{"compound": "Mn5AgAs2", "space_group": "P2/c", "method": "r2SCAN+rVV10", "E_f [eV/atom]": -0.24}
{"compound": "V3Mo2Rh intermetallic", "space_group": "No. 123", "method": "DFT-r2SCAN", "E_f [eV/atom]": -0.22}
{"compound": "Sr2IrGa intermetallic", "space_group": "No. 160", "method": "DFT-r2SCAN", "E_f [eV/atom]": -0.51}
{"compound": "MgFeO(PO4)", "space_group": "Cc", "method": "r2SCAN+U", "E_f [eV/atom]": -2.44}
{"compound": "YCo3Ga2 intermetallic", "space_group": "No. 191", "method": "DFT-r2SCAN", "E_f [eV/atom]": -0.31}
{"compound": "Ba2Au3", "space_group": "R-3m", "method": "DFT (LDA)", "E_f [eV/atom]": -0.66}
{"compound": "barium zinc indium germanide Ba3Zn2In2Ge4", "space_group": "No. 164", "method": "DFT-r2SCAN", "E_f [eV/atom]": -0.53}
{"compound": "Li4RhPdTl2 intermetallic", "space_group": "No. 115", "method": "DFT-r2SCAN", "E_f [eV/atom]": -0.32}
{"compound": "PdAuSn8 intermetallic", "space_group": "No. 21", "system": "1 + 1 superlattice", "method": "SCAN", "E_f [eV/atom]": -0.13}
{"compound": "Mg3ZnSTe3", "space_group": "No. 160", "method": "DFT-PBEsol", "E_f [eV/atom]": -0.82}
{"compound": "samarium plutonium nitride Sm2PuN4", "space_group": "No. 55", "method": "DFT-r2SCAN", "E_f [eV/atom]": -1.50}
{"compound": "AuTaSbS5", "space_group": "No. 12", "method": "r2SCAN+rVV10", "E_f [eV/atom]": -0.48}
{"compound": "MnNbP2O6", "space_group": "No. 1", "method": "r2SCAN+U+rVV10", "E_f [eV/atom]": -2.34}
{"compound": "CaPd2Sn2 intermetallic", "space_group": "No. 139", "method": "DFT-r2SCAN", "remark": "doubtful: it includes the strain energy of another functional's geometry", "E_f [eV/atom]": -0.66}
{"compound": "CaAgSb", "space_group": "P63mc", "method": "DFT-r2SCAN", "E_f [eV/atom]": -0.80}
{"compound": "nickel platinum silicide NiPt15Si8", "space_group": "No. 119", "method": "DFT-r2SCAN", "E_f [eV/atom]": -0.75}
{"compound": "LaScAsTe", "space_group": "No. 160", "method": "LAK", "E_f [eV/atom]": -1.50}
{"compound": "Ba2Au3Al4Ge", "space_group": "P-4m2", "method": "DFT-r2SCAN", "E_f [eV/atom]": -0.59}
{"compound": "Ba2IrO4", "space_group": "I41/acd", "method": "DFT-r2SCAN", "E_f [eV/atom]": -2.13}
{"compound": "strontium magnesium fluoride Sr2MgF6", "space_group": "No. 164", "method": "r2SCAN0", "E_f [eV/atom]": -4.12}
{"compound": "Ba3WN3", "space_group": "P63/m", "method": "DFT-r2SCAN", "E_f [eV/atom]": -0.94}
{"compound": "vanadium tetraphosphide (VP4)", "space_group": "No. 15", "method": "DFT-r2SCAN", "E_f [eV/atom]": -0.45}
{"compound": "calcium gold silicide Ca2AuSi3", "space_group": "No. 69", "method": "DFT-r2SCAN", "E_f [eV/atom]": -0.69}
{"compound": "La3PTe2", "space_group": "No. 15", "method": "r2SCAN+rVV10", "E_f [eV/atom]": -1.87}
{"compound": "rubidium tantalum niobium oxide RbTaNb2O8", "space_group": "No. 36", "method": "r2SCAN+rVV10", "E_f [eV/atom]": -2.92}
{"compound": "Sr6MgCu intermetallic", "space_group": "No. 38", "method": "DFT-r2SCAN", "E_f [eV/atom]": 0.04}
{"compound": "SrZr2N2S2", "space_group": "No. 38", "method": "DFT-r2SCAN", "E_f [eV/atom]": -2.02}
{"compound": "PbSn5S6", "space_group": "C2/m", "method": "DFT-HSE06", "E_f [eV/atom]": -0.36}
{"compound": "stannite-type copper cobalt tin sulfide", "method": "B3LYP", "E_f [eV/atom]": -0.57}
{"compound": "Ta2CrCu intermetallic", "space_group": "No. 225", "method": "DFT-HSE06", "E_f [eV/atom]": 0.31}
{"compound": "Ag2Pd3Zn intermetallic", "space_group": "No. 123", "method": "DFT-PBEsol", "E_f [eV/atom]": -0.24}
{"compound": "BaAl2Sn2 intermetallic", "space_group": "No. 62", "method": "DFT-r2SCAN", "E_f [eV/atom]": -0.38}